Computed values

- MoSeS (P-6m2): HSE06 with spin–orbit coupling undoped carriers of each sign (600 K) 1e+16 per cm³, undoped carriers of each sign (900 K) 4.1e+17 per cm³
- MgIn2O4 (Imma, No. 74): r2SCAN shifted to the HSE06 gap refractive index at long wavelengths 1.92, electronic permittivity 3.69, refractive index at 589 nm 1.98, birefringence at long wavelengths 0.044, birefringence at 589 nm 0.047, Abbe number 19
- Hf2Pt3 (Cmcm, No. 63): r²SCAN states at the Fermi level per eV per atom of its element (Hf 5d) 0.52, states at the Fermi level per eV per atom of its element (Pt 5d) 0.17
- Y3InO6 (R-3, No. 148), zirconium atom occupying an yttrium lattice site, at the allowed chemical potentials that minimize its formation energy: r2SCAN with HSE06 band edges formation energy with Fermi level at valence band top (charge +1) -2.76 eV, formation energy with Fermi level at valence band top (charge -1) 6.45 eV